Simulation summary

r2SCAN gives osbornite (titanium nitride) an E_f of -1.94 eV atom⁻¹. Experiment gives it a formation enthalpy of -80.5 kcal/mol (face-centred cubic).
r2SCAN predicts that monoclinic Ca2TbRuO6 (P2_1/c) has a crystallographic density Dx of 5.65 g/cc and an energy relative to competing phases of 14 meV per atom.
TASK gives a neutral Al vacancy defect (next to 4 Sb) in rhombohedral Al5PAsSb3 (R3m) (supercell of 40 atoms) a calculated largest gap near EF of 0.968 eV and a calculated electronic gap between occupied and empty levels of 0.000 eV.
r2SCAN predicts that Co3Te8 (R-3) has an average Bader charge of Co of 0.20 e and an average Bader charge of Te of -0.08 e.
r2SCAN gives cubic VFeRuAl (F-43m) (for T = 600 K) a median mean free path of heat-carrying phonons of 32 nm, a median group velocity of heat-carrying phonons of 3.8 km s⁻¹ and a median τ of heat-carrying phonons of 8.4 ps.
r2SCAN predicts that C36 HfFe2 (P6_3/mmc) has a calculated energy band gap of 0.00 eV.
r2SCAN+rVV10 with HSE06 band edges predicts that P63/mmc SrCuAs(0001) on P63/mmc MoS2(0001) has a valence band offset ΔEv (positive if lower in the substrate) of 1.18 eV and a conduction band offset ΔEc (positive if lower in the substrate) of 0.26 eV.
r2SCAN predicts that the interface between CuS and AlGaN2(0001) has an interface energy E_int of 0.93 J/m2.
r2SCAN gives cubic BaCu3Se3 (Pm-3n) a real part of the relative permittivity at 633 nm of 4.8 and an imaginary part of the relative permittivity at 633 nm of 0.72.
r2SCAN gives monoclinic K2AcSbTe4 (P2/m) (remark: doubtful) a me* of 0.25 m_0.
r2SCAN gives GeSi64 (P-43m) a Ge root mean square displacement (1D RMSD) at 298 K of 0.158 angstrom and a Si root mean square displacement (1D RMSD) at 298 K of 0.080 angstrom.
vdW-DF-C09 gives hexagonal LuHBr2 (P6_3/mmc) a lowest zone-center optical phonon frequency (negative if imaginary) of 17.13 cm⁻¹.
r2SCAN+rVV10 gives cubic Ga4BiAs3 (P-43m) a Ga root mean square displacement (1D RMSD) at 298 K of 0.100 angstrom, a Bi root mean square displacement (1D RMSD) at 298 K of 0.095 angstrom and an As root mean square displacement (1D RMSD) at 298 K of 0.091 angstrom.
PBEsol gives orthorhombic MgCdZn4Se2Te4 (C222) a hole eff. mass (directional harmonic avg.) of 0.219 m_0, a shear modulus (VRH average) of 19.31 GPa, an E_VRH of 51.27 GPa, a maximum zone-centre vibrational frequency of the computational cell of 287.2 cm⁻¹, an enthalpy of mixing ΔH_mix from the I-4m2 end members CdZn2SeTe2 and MgZn2SeTe2 of -0.511 meV per atom and a Poisson's ratio (Voigt–Reuss–Hill average) of 0.327.
r2SCAN gives NbIrZn2 (Pmmn) a 4d-projected electron count per Nb site in the occupied bands of 4.6, a normalized first moment of the occupied Nb 4d projected density of states about EF of -2.83 eV, a 5d-projected electron count per Ir site in the occupied bands of 8.1, a normalized first moment of the occupied Ir 5d projected density of states about EF of -3.55 eV, a 3d-projected electron count per Zn site in the occupied bands of 10 and a normalized first moment of the occupied Zn 3d projected density of states about EF of -7.68 eV.
r2SCAN predicts that the vacancy-ordered double perovskite cesium titanium iodide (1 1 0) surface has a specific surface energy of 0.09 J/m2.
vdW-DF-cx predicts that trigonal CoRuNiSi6 (P3m1) (remark: doubtful: it includes the strain energy of another functional's geometry) has an E_f of -0.37 eV atom⁻¹.
r2SCAN gives tetragonal PrNiSb2 (P4/nmm) a real part of the relative permittivity at 633 nm of -0.46 and an imaginary part of the relative permittivity at 633 nm of 10.
r2SCAN+U+rVV10 gives triclinic TlMoBr5 (P-1) an energy above hull (E_hull) of 90 meV per atom, a crystallographic density Dx of 5.51 g/cc and a formation energy E_f calculated with spin–orbit coupling (SOC) of -0.700 eV atom⁻¹.
HSE06 + SOC predicts that electrons in the conduction band of rhombohedral Li4Pt3Si (R32) has a Seebeck coefficient α for a doping density of 1e+18/cm³ at 900 K of 5 μV/K, a Seebeck coefficient α for a doping density of 1e+19/cm³ at 900 K of 5 μV/K, a Seebeck coefficient α for a doping density of 1e+20/cm³ at 900 K of 5 μV/K and a Seebeck coefficient α for a doping density of 1e+21/cm³ at 900 K of 5 μV/K.
r2SCAN predicts that tetragonal MnPt2 (I4_1/amd) has a √⟨u_c²⟩ of Mn at 298 K of 0.071 angstrom, a Mn RMS displacement ⊥ c at 298 K of 0.072 angstrom, a √⟨u_c²⟩ of Pt at 298 K of 0.062 angstrom and a Pt RMS displacement ⊥ c at 298 K of 0.064 angstrom.
r2SCAN+U+rVV10 predicts that triclinic CoSb2S2O4F12 (P-1) has a 3p-projected electron count per S site in the occupied bands of 2.2, an occupied S 3p band center relative to the valence band maximum of -4.75 eV, a 2p-projected electron count per O site in the occupied bands of 4.7, an occupied O 2p band center relative to the valence band maximum of -3.20 eV, a 2p-projected electron count per F site in the occupied bands of 5.6 and an occupied F 2p band center relative to the valence band maximum of -3.21 eV.
r2SCAN predicts that trigonal barium disilicide (P-3m1) has a 5p-projected electron count per Ba site in the occupied bands of 5.9, a normalized first moment of the occupied Ba 5p projected density of states about EF of -13.82 eV, a 3p-projected electron count per Si site in the occupied bands of 3.2 and a normalized first moment of the occupied Si 3p projected density of states about EF of -3.48 eV.
PBEsol gives monoclinic Sn3Si2C (Cm) an average DOS within approximately ±0.4 eV of the Fermi level of 0.118 states/eV per atom and a maximum zone-centre vibrational frequency of the computational cell of 781.8 cm⁻¹.